ScPSe3S (space group No. 2) / r2SCAN+rVV10 / hole density-of-states effective mass 3.0 m_0 / valence-band effective DOS at 300 K 1.3e+20 cm^-3 / energy separation between the two highest valence bands 0.01 eV